DFT results

At the SOGGA level, Mn₆GaSn [P4/mmm, no. 123] (remark: not the ground state; doubtful: the cells may be in different spin or electronic states, so their differences needn't come from the stated change) shows a DOS within ~0.2 eV of E_F of 0.973 states/eV per atom, a spin polarization around the Fermi energy of -8.08 % and a maximum atom-resolved spin moment of 2.427 μB.